First-principles data

Q: What does PBEsol+DMFT give for W2V2CN3 (Pm, no. 6) (on the lattice of Nb2V2CN3)?
A: The electronic heat capacity coefficient is 12.448 mJ/(mol K²).

Q: What does PBEsol+DMFT give for the Co-Pt-In compound Co4Pt5In (P4/mmm, no. 123)?
A: The electronic heat capacity coefficient is 207.6 mJ/(mol K²).